DFT results

compound	symmetry	case	theory	remark	r2SCAN energy of NH3 fragments coadsorbed on neighboring sites [eV]
Nd3SbSe2	Immm	(010) surface	r²SCAN	on (010), next to Nd	0.25